Computed values

## Pt3Ag7 in C2/m
r2SCAN results
Bader partial charge averaged over Pt sites: -0.40 e
Bader partial charge averaged over Ag sites: 0.17 e

## GaP(100) covered by PaAs2(001)
r2SCAN+rVV10 with HSE06 band edges results
remark: this method failed a lab check: a barrier's change between two metals on one substrate
barrier height ΦBn: 1.69 eV
barrier height ΦBp: 0.519 eV

## ZrSiTe in P4/nmm, two-dimensional crystal, thickness of 2 layers
r2SCAN+D3(BJ) results
avg. NN distance rNN: 2.777 Å
z_max − z_min of the atomic positions: 16.89 Å
average layer-to-layer distance: 9.864 Å

## Ti3Pt3Pb2Si in P3m1
PET-OMat-S (machine-learned potential) results
VRH shear modulus G: 53.12 GPa
isotropic Young's modulus in the Voigt–Reuss–Hill (VRH) scheme: 141.3 GPa
elastic stiffness coefficient c11: 212.2 GPa
elastic stiffness coefficient c12: 104.9 GPa
elastic stiffness coefficient c13: 97.60 GPa
elastic stiffness coefficient c33: 219.3 GPa